orthorhombic Ni3IrSi2 (Pmc2_1) by r2SCAN meta-GGA → unit cell volume (12 atoms) 138.7 Å³
monoclinic Nb5Rh (C2/m) by r2SCAN meta-GGA → unit cell volume (Z = 2) 206.5 Å³
Mn2Ga3 (I4/mmm) by r2SCAN meta-GGA → cell volume (Z = 2) 145.4 Å³
tetragonal RuRh2Al3 (P4/mmm) by MACE-MPA-0 (machine-learned potential) → unit cell volume 81.29 Å³, number of formula units Z 1
rock-salt KCl (Fm-3m) by DFT (PBEsol) → cell volume V 243.0 Å³, number of atoms in the cell 8
LaMnO4(OH)2 (F222) by r2SCAN meta-GGA → unit cell volume (40 atoms) 517.6 Å³
tetragonal Cu5AgP (P4/mmm) by r2SCAN meta-GGA → cell volume V 92.54 Å³, number of atoms in the cell 7
Sc3GaAl3Ge2 (P-62m) by AM05 → unit cell volume (Z = 1) 157.0 Å³